DFT results

| compound | space group | case | theory | remark | result | experimental value |
|---|---|---|---|---|---|---|
| InGaZnO4 | R3m | neutral In-on-Ga antisite, 28-atom cell | HSE06@PBE | - | calculated widest gap near the Fermi level 2.789 eV; calculated gap between filled and empty levels 2.789 eV | undoped InGaZnO4 (R-3m): band gap = 3.5 eV (single crystal) |
| bismuth pentafluoride (BiF5) | I4/m | - | r2SCAN+rVV10 | - | density 5.99 g/cm³; energy above competing phases -120 meV/atom; cohesive energy 3.14 eV/atom | density = 5.55 g/cm³ (298 K) |
| NaLaO(OH)2 | Fmmm | - | HSE06 hybrid DFT | - | electronic permittivity 2.77; lowest optical vibration at Γ -419 cm⁻¹; highest vibration at Γ, with the longitudinal shift 3909 cm⁻¹ | - |
| gallium-doped germanium grown at 900 °C with a dopant concentration of 10^19.25 cm⁻³ | - | - | VASP (PBEsol) | an upper limit | log10 of the compensating charge per cm³ 12 | - |